Simulation summary

According to PBE, MnNi2Si (space group Fm-3m) has a volume of the conventional unit cell (16 atoms) of 184.8 Å³. At the r2SCAN level, Mo4Cr4Tc4Si23 (space group P1, No. 1) shows a cell volume V (35 atoms) of 446.9 Å³. At the MACE-MPA-0 (machine-learned potential) level, wurtzite MgTe shows a unit cell volume (4 atoms) of 137.9 Å³. According to r²SCAN+rVV10, C10H8F3LiN4O (space group P-1, No. 2) has a cell volume V of 548.1 Å³ and a number of atoms in the cell of 54. According to SevenNet-l3i5 (machine-learned potential), SrAu2GeO4 (space group I222) has a unit cell volume (Z = 2) of 281.6 Å³. At the r2SCAN level, SrMo2O7 (space group Ama2) shows a volume of the conventional unit cell (40 atoms) of 673.2 Å³ and a volume per atom of 16.83 Å³. At the AM05 level, AuCu (space group Pm-3m, No. 221) shows a unit-cell volume of 28.63 Å³ and a number of formula units Z of 1. At the PET-MAD-S 1.6 (machine-learned potential) level, Pt4Sb (space group I4/m) shows a unit cell volume of 164.2 Å³, a number of formula units Z of 2 and a volume per atom of 16.42 Å³. According to r²SCAN+D3(BJ), RbSnInBr4Cl2 (space group C2, No. 5) has a volume of the conventional unit cell of 648.7 Å³ and a number of atoms in the cell of 18. At the PET-OMAD-S (machine-learned potential) level, LuScPd2 (space group Immm, No. 71) shows a cell volume V of 148.3 Å³, a number of atoms in the cell of 8 and a volume per atom of 18.54 Å³. At the MACE-MPA-0 (machine-learned potential) level, Sr2AlNbO6 (space group Fm-3m) shows a unit cell volume of 488.1 Å³, a number of formula units Z of 4 and a volume per atom of 12.20 Å³. At the PBEsol level, TaWCo6 (space group P4/mmm, No. 123) shows a cell volume V (8 atoms) of 90.94 Å³ and a volume per atom of 11.37 Å³. At the r2SCAN level, LaCuPb (space group P63mc, No. 186) shows a volume of the conventional unit cell of 152.7 Å³ and a number of formula units Z of 2. According to MACE-MPA-0+D3(BJ) (machine-learned potential), ScOI (space group C2/m, No. 12) has a unit cell volume (24 atoms) of 528.1 Å³ and a volume per atom of 22.01 Å³. At the PBEsol level, Sr2Ca2SbBiSe (space group I4mm, No. 107) shows a volume of the conventional unit cell of 480.1 Å³, a number of formula units Z of 2 and a volume per atom of 34.29 Å³. At the r2SCAN level, Mg3Pd4Ga (space group I4/mmm, No. 139) shows a volume of the conventional unit cell (Z = 2) of 245.0 Å³ and a volume per atom of 15.31 Å³.